1. RbFeO3 (R-3m): HSE06 hybrid DFT unit cell volume (hexagonal axes, 30 atoms) 418.0 Å³, volume per atom 13.93 Å³
2. Ga4Mn3PdY2 (P-4m2): r2SCAN meta-GGA unit cell volume (10 atoms) 186.2 Å³
3. GeInSbSe4 (I-4m2): DFT-LDA unit cell volume 338.4 Å³, number of formula units Z 2
4. Cr6YSi6 (Amm2): r2SCAN meta-GGA unit cell volume 367.1 Å³, number of atoms in the cell 26
5. NiSi2 (Fm-3m): DFT (PBEsol) unit cell volume 157.4 Å³, number of formula units Z 4
6. Tl3PS4 (Pnma): r2SCAN+D3 unit cell volume (32 atoms) 854.1 Å³
7. Al5NPSb3 (Cm): SevenNet-l3i5 (machine-learned potential) (remark: doubtful: it relaxed to a cell whose proportions differ from the given one's by over 8%) unit cell volume 454.1 Å³, number of formula units Z 2, volume per atom 22.70 Å³
8. ordered Ba0.5Sr0.5TiO3 (Fm-3m): DFT (PBEsol) unit cell volume (40 atoms) 490.2 Å³
9. Cd2SeTe (P3m1): DFT (PBEsol) unit cell volume 494.0 Å³, number of formula units Z 4
10. AlB2P2Sb (P3m1): r2SCAN meta-GGA unit cell volume (Z = 1) 100.9 Å³, volume per atom 16.82 Å³
11. AlCo8 (I4/mmm): MEAM (force field) unit cell volume 205.0 Å³, number of formula units Z 2
12. Pt3Rh (Pm-3m): LAK unit cell volume 62.60 Å³, number of formula units Z 1
13. Bi2YO4Cl (P4/mmm): optB88-vdW unit cell volume (8 atoms) 139.0 Å³, volume per atom 17.38 Å³
14. MnHgCdMgO4 (Cm): DFT (PBEsol) (remark: not the ground state) unit cell volume (Z = 2) 227.1 Å³
15. spinel In2MgS4: r2SCAN meta-GGA unit cell volume 1261 Å³, number of atoms in the cell 56
16. double perovskite CrSr2SbO6 (C2/m): r2SCAN+U unit cell volume (Z = 2) 245.0 Å³
17. SrCa3S (Pm-3m): DFT (PBE) unit cell volume (5 atoms) 187.4 Å³
18. Ta2Hf2MgC2 (I4/mmm): r2SCAN meta-GGA unit cell volume (Z = 22) 2395 Å³, volume per atom 15.55 Å³
19. Au6Ca2Sb (P-3m1): r2SCAN meta-GGA unit cell volume (Z = 1) 196.1 Å³
20. CuPtCo (I4mm): DFT (PBE) unit cell volume (6 atoms) 78.23 Å³, volume per atom 13.04 Å³
21. Ca6YPt3 (P63mc): DFT (PBE) unit cell volume 579.6 Å³, number of formula units Z 2
22. Hf3S5Se (Cm): rev-vdW-DF2 unit cell volume 404.9 Å³, number of formula units Z 2
23. LiIrZn2 (Fm-3m): r2SCAN meta-GGA unit cell volume 213.6 Å³, number of atoms in the cell 16
24. GaNa6P3 (P-1): r2SCAN meta-GGA unit cell volume (40 atoms) 904.4 Å³
25. La2SrO4 (Fd-3m): r2SCAN meta-GGA unit cell volume (Z = 8) 1099 Å³, volume per atom 19.63 Å³
26. Cu2Au6Ag2Mn (C2/m): r2SCAN meta-GGA unit cell volume 357.8 Å³, number of atoms in the cell 22
27. NaSrVS4 (P21/m): r2SCAN meta-GGA unit cell volume (Z = 2) 337.0 Å³
28. ordered MgS0.5Te0.5 (Cm): r2SCAN meta-GGA unit cell volume (8 atoms) 222.1 Å³
29. Pb2AsTaO6 (Pmm2): DFT (PBEsol) unit cell volume 143.0 Å³, number of formula units Z 1
30. Cr2MnO8 (P-3): r2SCAN+U unit cell volume (11 atoms) 148.5 Å³
31. ZnCd4MgS6 (Pm): MACE-MPA-0 (machine-learned potential) unit cell volume 295.8 Å³, number of atoms in the cell 12, volume per atom 24.65 Å³
32. Sr3TiAl2O9 (P-3m1): CHGNet 0.3.0 (machine-learned potential) unit cell volume (15 atoms) 173.7 Å³, volume per atom 11.58 Å³